Calculated properties

FeSbO4 [I-4m2] | r2SCAN with spin–orbit coupling | magnetocrystalline anisotropy constant 0.47 MJ/m³ | MAE 0.22 meV per magnetic atom